First-principles data

With r²SCAN, we obtain for AgAsOS (space group P21) an elastic constant (C46) of 4.7 GPa.